First-principles data

With DFT-PBEsol, we obtain for MnFeCo₃PtNi₂ (space group P2/m) a V/N of 11.4 Å^3/atom. Calculations on Ti₅W₃C₂N₂ (space group C2) with N12 (remark: doubtful: it includes the strain energy of another functional's geometry) yield a formation energy from the elements of -0.69 eV atom⁻¹.